Calculations on C5H6MnN2O6 (space group P21/c) with r2SCAN+U+rVV10 yield a n(N 2p) per atom summed over filled states of 3.2, a barycentre of the filled part of the N 2p band referenced to the valence band edge E_v of -5.73 eV, a n(H 1s) per atom summed over filled states of 0.4 and a barycentre of the filled part of the H 1s band referenced to the valence band edge E_v of -7.80 eV.
Calculations on NbP(001) [I41md] on a Ta4N5(001) [I4/m] substrate with r2SCAN+rVV10 yield a minimum distance across the interface d_min of 2.26 Å.
With r2SCAN, we obtain for La4Ga2Ge5 (space group P2/m) a shear modulus of 48.7 GPa, a Young's modulus (Y) of 119 GPa, a negative ratio of transverse to axial strain of 0.22, a density of 6.52 g cm⁻³, a bulk modulus of 71.9 GPa and an elastic anisotropy (universal index) of 0.17.
Calculations on electrons in Sr2CaO3 (space group Fddd) with r2SCAN + SOC yield a (PF/τ)_max (300 K) of 11 ×10¹⁰ W/(m K² s), a (PF/τ)_max (600 K) of 30 ×10¹⁰ W/(m K² s) and a (PF/τ)_max (900 K) of 51 ×10¹⁰ W/(m K² s).
With r2SCAN, we obtain for Zr6PtSb2 (space group P-62m) an imaginary part of the dielectric constant due to interband transitions at 0.5 eV of 47, an imaginary part of the dielectric constant due to interband transitions at 0.75 eV of 36, an imaginary part of the dielectric constant due to interband transitions at 1 eV of 29, an imaginary part of the dielectric constant due to interband transitions at 1.25 eV of 32, an imaginary part of the dielectric constant due to interband transitions at 1.5 eV of 34 and an imaginary part of the dielectric constant due to interband transitions at 2 eV of 21.
In experiments on NbF5 (monoclinic, C2/m) at ambient pressure, the density is 3.54 g/cm³ (single crystal). Calculations on niobium(V) fluoride (NbF5) (space group P4/n) (pressurized to 6 GPa) with HSE06+D3 yield an a of 5.864 Å, a lattice parameter c of 4.107 Å, a density of 4.418 g cm⁻³, a ⟨d_NN⟩ of 1.851 Å, a shortest center-to-vertex distance in the F coordination polyhedron of 1.847 Å and a maximum distance from F to its first-shell neighbors of 1.875 Å.
With r2SCAN, we obtain for LaZn3As3 (space group Pnma) a heat of formation of -0.72 eV per atom.
Calculations on BaAc2Mn2O7 (space group I4/mmm) with r2SCAN+U yield a mean net atomic charge of Ba from Bader analysis of 1.58 e, a mean net atomic charge of Mn from Bader analysis of 1.76 e, a mean net atomic charge of Ac from Bader analysis of 2.23 e and a mean net atomic charge of O from Bader analysis of -1.36 e.
Calculations on Pd4Ag3Sn (space group I4/mmm) with r2SCAN yield an average imaginary part of the interband relative permittivity (800–2500 nm) of 28.
With r2SCAN, we obtain for VCr2Ge (space group P42/mmc) a principal EFG component V_zz at the V site of -1.43 ×10²¹ V/m², an EFG asymmetry parameter η at the V site of 0.38, an abs(C_Q) for V of 1.80 MHz, a highest pure quadrupole resonance frequency of vanadium of 0.380 MHz, a principal EFG component V_zz at the Cr site of 1.57 ×10²¹ V/m² and an EFG asymmetry parameter η at the Cr site of 0.85.
Calculations on BeI2 (space group I41/acd) (at 600 K) with r2SCAN+rVV10 yield a size of cubic forces relative to harmonic forces in per cent for classical thermal motion of 27, a four-phonon share of heat-carrying phonon scattering in per cent of 16 and a tunnelling contribution as a percentage of thermal conductivity of 40.
Calculations on ZrHf2Mo (space group P4/mmm) with PBEsol yield an elastic Debye temperature θ_D of 225.6 K.
With r2SCAN+rVV10, we obtain for elemental phosphorus (P) (space group Amm2) an energy spacing of the two uppermost valence bands of 0.62 eV.
Calculations on Na3ZrV2Se6 (space group C2/m) with r2SCAN shifted to the HSE06 gap yield a computed energy difference ΔE (absorption onset minus band gap) of 0.07 eV, an E_onset (direct absorption, α = 10/μm) of 1.37 eV, a direct optical absorption coefficient α at λ = 589 nm of 0.26 per μm and a η_max of an ideal 0.5 μm thick solar cell (direct transitions only) of 25.3 %.
Calculations on HfZr2SiC4 (space group P3m1) ((11-20)-plane biaxial strain: -0.75%) with LDA yield a ΔE vs. the undeformed cell of 1.342 meV/atom and a ⟨σ_∥⟩ (tension positive) of -1.968 GPa.
With r2SCAN+rVV10 with independent particles and HSE06's gap, where absorption reaches 1 per μm, we obtain for Cs2Mg3Te4 (space group Ibam) (remark: 0.40 eV above the gap) an absorption onset (α = 1 μm⁻¹) of 3.80 eV.
Calculations on Sc2CoIn (space group Fm-3m) with r2SCAN yield a shear modulus of 47 GPa and a Young's modulus (Y) of 120 GPa.
Calculations on Co3Ni3Ge2Si4 (space group Pm) (shear strain of +2.25% between the [100] and [010] directions) with PBEsol yield a density of states N(E) averaged over approximately E_F ± 0.4 eV of 0.535 states/eV per atom, a ΔE vs. the undeformed cell of 2.219 meV/atom and a tangential stress of 2.721 GPa.
With r2SCAN, we obtain for Ba3Tm2O5Cl2 (space group I4/mmm) a mean net atomic charge of Ba from Bader analysis of 1.56 e, a mean net atomic charge of Tm from Bader analysis of 2.11 e, a mean net atomic charge of O from Bader analysis of -1.45 e and a mean net atomic charge of Cl from Bader analysis of -0.82 e.
Calculations on sodium plumbite (Na2PbO2) (space group Pbcn) with r2SCAN yield a principal EFG component V_zz at the Pb site of -42.8 ×10²¹ V/m² and an EFG asymmetry parameter η at the Pb site of 0.34.
With r2SCAN, we obtain for Ba3SrRu2O9 (space group C2/c) an average on-site force constant of Ba of 73 N/m, an average on-site force constant of Sr of 182 N/m, an average on-site force constant of Ru of 561 N/m and an average on-site force constant of O of 171 N/m.
With r2SCAN, we obtain for AuGeSe (space group Pca21) a mean Bader basin volume V_Bader of Au of 22.1 Å³, a mean Bader basin volume V_Bader of Ge of 17.3 Å³ and a mean Bader basin volume V_Bader of Se of 23.9 Å³.
Calculations on AgAuSe (space group P21/m) with r2SCAN yield a density of 9.46 g cm⁻³ and a cohesive energy E_c of 3.04 eV per atom.
With r2SCAN+rVV10, we obtain for amorphous AlSiOxNy (Al:Si = 89:11, O:N = 58:42) (remark: a learned potential made the glass) a harmonic lattice specific heat C_V at 100 K of 0.204 kJ/(kg K), a harmonic lattice specific heat C_V at 150 K of 0.374 kJ/(kg K), a harmonic lattice specific heat C_V at 200 K of 0.529 kJ/(kg K), a harmonic lattice specific heat C_V at 250 K of 0.660 kJ/(kg K), a harmonic lattice specific heat C_V at 300 K of 0.765 kJ/(kg K) and a harmonic lattice specific heat C_V at 400 K of 0.912 kJ/(kg K).